DFT results

YSF (yttrium fluorosulfide) (P-6m2, No. 187)
functional: a fit to the RPA's screening (on r²SCAN's bands)
inverse screening length μ: 1.37 Å⁻¹